Computed values

[r²SCAN+rVV10] β′-TaRu(110) on top of hexagonal CrSb(10-11): ideal work of separation (W_sep) = 2.81 J m⁻², shortest distance across the interface = 2.51 angstrom, Φ(TaRu) − Φ(CrSb) = 1.01 eV
[DFT-HSE06] (11-20)-oriented ternary skutterudite Rh2Ge3Se3 surface (space group R-3), a half-occupied layer of Rh4Ge2Se2 termination above Ge2Se2, from the bulk band edges: E_vac − E_VBM = 4.71 eV
[PET-MAD-S 1.6 (machine-learned potential)] monoclinic ordered Ta5Mo0.5W0.5 (space group C2/m): lowest zone-center optical phonon frequency (negative if imaginary) = 71.54 cm-1
[r²SCAN+rVV10] tetragonal KMgBi (space group P4/nmm): rms atomic displacement of potassium per Cartesian direction at 298 K = 0.152 angstrom, rms atomic displacement of magnesium per Cartesian direction at 298 K = 0.124 angstrom, rms atomic displacement of bismuth per Cartesian direction at 298 K = 0.115 angstrom